{"formula": "TaZn2Si", "sg": "P4/mmm", "xc": "PET-OMat-S (machine-learned potential)", "volume of the conventional unit cell [Å³]": 59.84, "number of formula units Z": 1, "volume per atom [Å³]": 14.96}
{"formula": "CsNiAcF6", "sg": "Imma", "xc": "r2SCAN+U", "volume of the conventional unit cell [Å³]": 652.7, "number of formula units Z": 4, "volume per atom [Å³]": 18.13}
{"formula": "Ba3Fe2O6", "sg": "I4/mmm", "xc": "r2SCAN+U", "unit cell volume (Z = 2) [Å³]": 344.1}
{"formula": "Au(AsF6)F2", "sg": "P-1", "xc": "r2SCAN+rVV10", "unit cell volume [Å³]": 277.8, "number of formula units Z": 2}